Crystal, Symmetry, Method, Remark, Result
6H-ZnS, -, MACE-MPA-0 (machine-learned potential), -, volume of the unit cell 242.7 Å³; number of formula units Z 6
Ge2 I2 Te1, R3m, vdW-DF-cx, -, "cell volume (hexagonal axes, 15 atoms) 472.7 Å³"
Mn4SSe3, Amm2, r2SCAN, not the ground state, unit cell volume 401.1 Å³; number of atoms in the cell 16
Be3 Mg1 S2 Te2, R3m, PBE, -, "unit cell volume (hexagonal axes, 24 atoms) 498.1 Å³"
Al2 Be12 Mg3 N12, P-31m, r2SCAN, -, unit-cell volume (Z = 1) 215.2 Å³
In2 O3, R-3, CHGNet 0.3.0+D3(BJ) (machine-learned potential), -, "conventional cell volume (hexagonal axes, 30 atoms) 412.0 Å³; volume per atom 13.73 Å³"
Cu2 Ni5 V1, I4/mmm, r2SCAN, -, cell volume V (16 atoms) 173.9 Å³
B8 Fe1 V11, P2/m, PBE, -, volume of the unit cell (Z = 1) 195.8 Å³
Ag2 Cu1 Pd5, I4/mmm, EAM (force field), -, unit cell volume (16 atoms) 238.7 Å³
Pd2 Ta1, Immm, r²SCAN+rVV10, -, unit cell volume 92.22 Å³; number of formula units Z 2; volume per atom 15.37 Å³
Co2 Pd1 S3, P4₂/mmc, r²SCAN+rVV10, -, volume of the conventional unit cell (Z = 2) 214.8 Å³
B5 Ca3 Dy3 O15, P6₃mc, PBEsol, -, unit cell volume 555.9 Å³; number of formula units Z 2